First-principles data

| Compound | Space group | Method | Volume of the conventional unit cell (26 atoms) [Å³] |
|---|---|---|---|
| trigonal O$_{9}$Te$_{3}$W | P$\bar{3}$, no. 147 | r2SCAN+rVV10 | 374.7 |